Calculated properties

[DFT (r2SCAN)] Zr₂Ta₃Si₄ (space group P2₁/c), (30-2) surface plane: surface energy γ = 2.4 J/m2
[DFT (r2SCAN)] NaBC4O8 (space group Cmcm), (100) surface, ending in O over O and C: surface energy γ = 0.1 J/m2
[DFT (r2SCAN)] HfNb6Mo2 (space group C2/m), (100) surface: surface energy γ = 2.5 J/m2
[DFT (r2SCAN)] Sr₂CaP₄ (space group Fdd2), (010) surface plane: surface energy γ = 0.6 J/m2